Computed values

| formula | symmetry | theory | unit cell volume (hexagonal axes, Z = 3) [Å³] | volume per atom [Å³] |
|---|---|---|---|---|
| AuBiTeSe | R3m | PW91 | 324.3 | 27.02 |